Crystal & Symmetry & Theory & Bulk modulus [GPa] & measured \\
\hline
SnGeSi3 & Imm2 & PET-OMat-S (machine-learned potential) & 66 & - \\
vanadium & #229 & r2SCAN+D3 & 201 & bulk modulus = 158 GPa \\
Zr2PdAl3 & #166 & r2SCAN & 133 & - \\
PdAu2Sn4 & #12 & r2SCAN & 80 & - \\